Crystal & Space group & System & Theory & Remark & Result \\
\hline
ScGa2 & Imma & - & r2SCAN & - & TCR at 300 K 0.37 % per K; resistivity ρ at T = 77 K 3.9 uOhm cm; 8 nm wire resistivity at 300 K along the best of three axes 29 uOhm cm; electronic mean free path λ at T = 300 K weighted by contribution to the current 5.6 nm; Drude relaxation time at 300 K 9.8 fs; electronic thermal conductivity LσT at 300 K (Wiedemann–Franz) 28 W m-1 K-1 \\
Pd(111)/rhombohedral perovskite-structured LaAlO3(10−14) & - & - & r2SCAN+rVV10 & - & equilibrium interface separation deq 1.90 angstrom \\
Ba2GaNbO6 & Fm-3m & +3% biaxial strain in the (111) plane & optB88-vdW & - & strain energy 24.17 meV/atom; direction-averaged in-plane stress σip (positive for tension) 9.031 GPa \\
monoclinic Rb2TiCl2F4 & C2/m & - & r2SCAN shifted to the HSE06 gap & - & long-wavelength refractive index 1.62; ε∞ 2.62; refractive index at 589 nm 1.65; birefringence Δn at long wavelengths 0.109; optical birefringence at 589 nm 0.130; Abbe number 33 \\
trigonal VCrC & P3m1 & - & r2SCAN & - & absorption cross section per unit volume of a small sphere in water from 400 to 700 nm 10 μm²/μm³; absorption cross section per unit volume of a small sphere in water from 700 to 1350 nm 3.6 μm²/μm³ \\
rhombohedral Cd2TeS & R3m & - & r2SCAN+SOC & The undoped crystal's own electrons and holes change the coefficient by 10 μV/K or more up to 10¹⁹ per cm³ at 600 K and up to 10¹⁹ at 900 K, and the second set's often at heavier doping and lower temperature too. Those values, of which some even have their sign reversed, hang on the gap, and on giving electrons and holes the same relaxation time. r2SCAN usually makes a gap too narrow. HSE06 gives these bands a gap of 0.59 eV & thermopower S (undoped, T = 300 K) -142 μV K⁻¹; thermopower S (undoped, T = 600 K) -93 μV K⁻¹; thermopower S (undoped, T = 900 K) -79 μV K⁻¹ \\
tetragonal Mg2Ni5B2As & P4/mbm & - & r2SCAN & - & absorption cross section per unit volume of a small sphere in water from 400 to 700 nm 19 μm²/μm³; absorption cross section per unit volume of a small sphere in water from 700 to 1350 nm 6.1 μm²/μm³ \\
triclinic Cs2HgPu3O12 & P-1 & - & r2SCAN+U & - & net spin moment μS from a spin-orbit calculation 3.80 μB per formula unit \\
orthorhombic Lu5Y3O12 & I212121 & temp. 300 K & r2SCAN & - & lattice thermal conductivity (κl) along [100] 11 W m-1 K-1; κ_lat (b axis) 11 W m-1 K-1; c-axis phonon thermal conductivity kph 11 W m-1 K-1 \\
orthorhombic BaAg2As4 & Fddd & using the BaAg2P4 cell parameters & r2SCAN & - & lowest zone-center optical phonon frequency (negative if imaginary) 21.87 1/cm \\
tetragonal MgAg2SnSe4 & P-42m & - & r2SCAN & - & lowest zone-center optical phonon frequency (negative if imaginary) 13.09 1/cm \\
sillenite-type Bi12GeO20 & - & r²SCAN-relaxed geometry & r2SCAN with independent particles and HSE06's gap & - & ε∞ 5.39 \\
orthorhombic Cu5PSe4Cl2 & Amm2 & - & r2SCAN & - & electron effective mass along b 0.20 m₀; a-axis electron effective mass 0.26 m₀; effective electron mass in the c direction 0.35 m₀ \\
tetragonal PrFeGe3 & I4mm & (111) slab & r2SCAN & - & surface energy 1.07 J/m² \\
trigonal In2ZrF6 & P-3m1 & -3.6% isotropic strain within the (0001) plane & HSE06+BSE & - & binding energy of the lowest Q = 0 exciton 0.667 eV; E_opt (first bright exciton) 3.493 eV; RI at 589 nm (incl. excitons) 2.281 \\
cubic Co2GaAl & Fm-3m & (110) slab, 4.0 Å thick layer & MVS & doubtful & electron work function 4.64 eV \\